{"compound": "PbSn2PoTe2", "space_group": "Pnma", "method": "r²SCAN+rVV10", "unit cell volume (24 atoms) [Å³]": 804.0, "volume per atom [Å³]": 33.50}
{"compound": "Li2CdSiTe4", "space_group": "I-42m", "method": "r²SCANh", "conventional cell volume (16 atoms) [Å³]": 486.1, "volume per atom [Å³]": 30.38}
{"compound": "InGaAsSb", "space_group": "Pm", "method": "PET-MAD-S 1.6 (machine-learned potential)", "unit-cell volume [Å³]": 343.8, "number of atoms in the cell": 12}
{"compound": "Sr2CrReO6", "space_group": "Fm-3m", "method": "PBE+U", "unit cell volume [Å³]": 498.0, "number of atoms in the cell": 40}
{"compound": "hexagonal antiperovskite Ba3SbN", "space_group": "P63/mmc", "method": "r2SCAN meta-GGA", "unit cell volume [Å³]": 333.5, "number of formula units Z": 2, "volume per atom [Å³]": 33.35}
{"compound": "Be2Zn3S2Te3", "space_group": "R3m", "method": "r2SCAN meta-GGA", "cell volume V (hexagonal axes) [Å³]": 680.9, "number of atoms in the cell": 30}
{"compound": "Hf8Co3Cu", "space_group": "C222", "method": "GGA-PBEsol", "unit cell volume (24 atoms) [Å³]": 420.2, "volume per atom [Å³]": 17.51}
{"compound": "KLiO", "space_group": "P4/nmm", "method": "TPSS", "unit cell volume (6 atoms) [Å³]": 82.83}
{"compound": "Sc2STe2", "space_group": "R-3m", "method": "rev-vdW-DF2", "volume of the conventional unit cell (hexagonal axes, Z = 3) [Å³]": 378.7, "volume per atom [Å³]": 25.25}
{"compound": "CH2N4", "space_group": "P1", "method": "HSE06+D3(BJ)", "unit-cell volume [Å³]": 73.14, "number of formula units Z": 1, "volume per atom [Å³]": 10.45}
{"compound": "Li4NbO4", "space_group": "I4/m", "method": "PET-OMat-S (machine-learned potential)", "unit cell volume [Å³]": 198.0, "number of formula units Z": 2}
{"compound": "Zr4Ga3Al", "space_group": "Pmm2", "method": "r2SCAN meta-GGA", "cell volume V [Å³]": 155.6, "number of formula units Z": 1}
{"compound": "ZrIrGa5", "space_group": "P4/mmm", "method": "HSE06 hybrid DFT", "unit cell volume (Z = 1) [Å³]": 119.6}
{"compound": "HfMoC", "space_group": "P3m1", "method": "DFT-LDA", "unit cell volume [Å³]": 40.61, "number of atoms in the cell": 3}
{"compound": "wurtzite AlAs", "method": "r2SCAN meta-GGA", "conventional cell volume (4 atoms) [Å³]": 91.50}
{"compound": "VCr2GaO6", "space_group": "C2", "method": "PBE+U", "volume of the conventional unit cell [Å³]": 414.0, "number of atoms in the cell": 40}